First-principles data

Within r2SCAN+rVV10, CsSmSiS4 in P212121 is found to have a formation energy per atom of -1.70 eV atom⁻¹.